Computed values

Within r²SCAN+rVV10, RbAuSe (Cmcm) is found to have an avg. Bader charge (Rb) of 0.81 e, an avg. Bader charge (Au) of -0.17 e and an avg. Bader charge (Se) of -0.64 e.
Cu2 Ni1 Se3 (Cc, no. 9) was studied in r2SCAN meta-GGA, where its avg. Bader charge (Cu) equals 0.49 e, its avg. Bader charge (Ni) equals 0.53 e and its avg. Bader charge (Se) equals -0.50 e.
Au1 Ca1 Ge2 (Cmcm, no. 63) was studied in r2SCAN meta-GGA, where its avg. Bader charge (Ca) equals 1.45 e, its avg. Bader charge (Au) equals -1.02 e and its avg. Bader charge (Ge) equals -0.22 e.
Within r²SCAN+rVV10, C12H24Cl4CuN6O8S2 (P-1, no. 2) is found to have an avg. Bader charge (N) of -1.21 e, an avg. Bader charge (H) of 0.42 e, an avg. Bader charge (Cu) of 1.11 e, an avg. Bader charge (C) of 0.11 e, an avg. Bader charge (O) of -1.37 e and an avg. Bader charge (S) of 3.38 e.